| Crystal | Space group | Method | Cell volume V [Å³] | Number of atoms in the cell |
|---|---|---|---|---|
| TaSi2 | I4/mmm | r²SCAN | 87.00 | 6 |